First-principles data

| compound | space group | functional | atomic volume [Å^3/atom] |
|---|---|---|---|
| Cs₃Ge₂S₄ | C2/c | r²SCAN+rVV10 | 35 |
| In2Ga3P2As3 | Imm2 | MACE-MPA-0 (machine-learned potential) | 25 |